## rhombohedral PbSrO3 (space group R-3, No. 148)
r2SCAN meta-GGA results
G: 38 GPa
E: 101 GPa

## tetragonal InGd2La (space group P4/mmm, No. 123)
r2SCAN meta-GGA results
remark: not the ground state
bulk modulus B: 35 GPa

## Al2ZnO4 spinel, N atom occupying an O lattice site (NO), in the growth that favours it most
r2SCAN with HSE06 band edges results
formation energy (EF = Eg/2): 2.34 eV

## rhombohedral IrCa2B (space group R3m, No. 160)
r2SCAN+rVV10 results
remark: metallic, and in good metals electrons carry most of the heat
κe at room temperature (Wiedemann–Franz, r2SCAN): 43 W/(m·K)
B/G: 3.03
speed of longitudinal sound waves: 4.00 km/s
transverse sound velocity: 1.92 km/s
average speed of sound: 2.16 km/s
Debye temperature TD: 228 K
minimum lattice thermal conductivity κ_min: 0.55 W/(m·K)

## Sc2Zn3Ga (space group Fmmm)
r2SCAN meta-GGA results
gallium electric field gradient (Vzz): 6.96 ×10²¹ V/m²
ηQ(Ga): 0.03
absolute value of the nuclear quadrupole coupling constant of gallium: 28.8 MHz
highest ν_NQR(Ga): 14.4 MHz

## tetragonal GeO2, O vacancy (VO)
DD-RSH-CAM results
remark: further charges may be stable
charge-state transition level (+2/0) referenced to the VBM: 3.75 eV
charge-state transition level (+2/0) under the CBM: 1.45 eV

## Co (0001) contact to ML WS2
r2SCAN+rVV10 with HSE06 band edges results
remark: this method failed a lab check: a barrier's change between two contacts, against spectra
n-type Schottky barrier height: 0.737 eV
p-type Schottky barrier height: 1.33 eV

## rhombohedral InCaF3 (space group R3m, No. 160)
HSE06 hybrid DFT results
calculated Eg (direct): 4.38 eV
bandgap calculated with spin–orbit coupling (SOC): 3.93 eV

## apatite-type Os3Ba5O15Cl
r2SCAN and HSE06 results
11 component of the elastic stiffness tensor in Voigt notation: 93.0 GPa
12 component of the elastic stiffness tensor in Voigt notation: 39.9 GPa
13 component of the elastic stiffness tensor in Voigt notation: 37.6 GPa
33 component of the elastic stiffness tensor in Voigt notation: 86.5 GPa
44 component of the elastic stiffness tensor in Voigt notation: 21.4 GPa

## cubic Cr4Mn3AcO12 (space group Im-3, No. 204)
r2SCAN+U results
⟨V_Bader⟩(Mn): 8.9 Å³
⟨V_Bader⟩(Cr): 7.5 Å³
⟨V_Bader⟩(Ac): 17.6 Å³
⟨V_Bader⟩(O): 11.0 Å³

## cubic In7Zn (space group Fm-3m, No. 225)
r2SCAN meta-GGA results
L* (CIELAB colour): 96
colour parameter a*: 0.00
CIE b*: 0.00
C* value in CIELAB color space: 0.00

## tetragonal Ga16Co3Zr4 (space group P4/mmm, No. 123)
r2SCAN meta-GGA results
shortest Co–Ga distance: 2.31 Å
dNN(Ga–Ga): 2.54 Å
shortest Zr–Ga distance: 2.88 Å

## tetragonal Rh2NiCo (space group P4/mmm, No. 123)
r2SCAN meta-GGA results
L* (CIELAB colour): 87
colour parameter a*: 0.00
CIE b*: 2
C* value in CIELAB color space: 2

## orthorhombic Ni2Er7Te2 (011) (space group Imm2, No. 44)
r2SCAN meta-GGA results
remark: on the first side of (011), with the saddle 0.38 eV below the gas
energy barrier for dissociating gaseous NH3 on the surface (r²SCAN): 0.00 eV

## tetragonal BeSe (space group P4/nmm, No. 129)
r2SCAN+rVV10 results
electron effective mass mn* (density of states): 0.50 m_0
effective density of states at the conduction band edge at room temperature: 8.9e+18 cm⁻³
energy difference between the first and second conduction bands: 1.08 eV
mh: 0.66 m_0
valence band DOS mass: 1.9 m_0
valence-band effective DOS at room temperature: 6.6e+19 cm⁻³

## monoclinic Ta3BiO9 (space group P2_1/m, No. 11)
r2SCAN meta-GGA results
calculated bandgap: 3.4 eV

## fluorite-type CaF2, diffusion of interstitial Cu, singly positive
r2SCAN meta-GGA results
remark: this method missed its lab check
3D migration barrier: 1.43 eV

## KSb2(PO4)(SO4)2 (space group P-1), electrons
HSE06 + spin-orbit coupling results
thermopower at room temperature for a doping level of 1e+18 cm⁻³: -616 uV/K
thermopower at room temperature for a doping level of 1e+19 cm⁻³: -418 uV/K
thermopower at room temperature for a doping level of 1e+20 cm⁻³: -221 uV/K
thermopower at room temperature for a doping level of 1e+21 cm⁻³: -63 uV/K

## trigonal V3NbCN3 (space group P3m1, No. 156)
PET-OMat-S (machine-learned potential) results
min. optical phonon freq. at Γ (imag. as negative): 144.6 1/cm

## monoclinic Rh2Ba8F (space group C2/m, No. 12)
r2SCAN+rVV10 results
atomisation energy per atom: 3.41 eV per atom
density: 4.44 g/cm3

## K2PtCl6-type K2SiH6
r2SCAN+rVV10 results
average volume per atom: 13 A^3/atom

## tetragonal AuKS2 (space group P4/mbm, No. 127)
r2SCAN meta-GGA results
harmonic average of the effective mass of holes over crystal directions: 2.184 m_0
maximum zone-centre phonon frequency ω_max of the modelled cell: 330.6 1/cm

## monoclinic GdBaI4 (space group C2/c, No. 15)
r2SCAN+rVV10 results
modulus of the Gd atomic spin moment with SO coupling: 7.16 μ_B

## monoclinic Zn3AgPd (space group P2_1/m, No. 11)
r2SCAN meta-GGA results
ρλ product along the least favorable axis: 17.8 ×10⁻¹⁶ Ω m²